{"formula": "Sr2Ag4Ga3Ge", "sg": "P-4m2", "xc": "r2SCAN meta-GGA", "volume-normalised absorption cross-section of a small spherical particle in water over 400–700 nm [μm²/μm³]": 30, "volume-normalised absorption cross-section of a small spherical particle in water over 700–1350 nm [μm²/μm³]": 3.7}
{"formula": "monoclinic RhPt2Se6", "sg": "C2/m, No. 12", "xc": "r2SCAN+rVV10", "volume-normalised absorption cross-section of a small spherical particle in water over 400–700 nm [μm²/μm³]": 12, "volume-normalised absorption cross-section of a small spherical particle in water over 700–1350 nm [μm²/μm³]": 5.1}